DFT results

Y6Al2C [Fm-3m], (111) surface, 11.1 Å film by HISS → density of states within about 0.2 eV of the Fermi energy 0.505 states/eV per atom
La6WO12 [R-3], La vacancy, in the growth that favours it most by r2SCAN with HSE06 band edges → midgap formation energy 2.59 eV